Ag1 In1 Mg2 Se4 [Cm], (001) surface plane, Se termination above Mg, from the bulk band edges by r2SCAN+rVV10 → surface electron affinity 5.68 eV